DFT results

Na2TiS3 [#44] / r²SCAN+rVV10 / net magnetization: 0.00 Bohr magnetons per atom
Li3AlCrN4 [#82] / r2SCAN / net magnetization: 0.00 Bohr magnetons per atom
Sr2GeTeSe3 [#40] / r2SCAN / net magnetization: 0.00 Bohr magnetons per atom
NdRu2Ir2B4 [#81] / r²SCAN+rVV10 (remark: 4f moments left out) / net magnetization: 0.00 Bohr magnetons per atom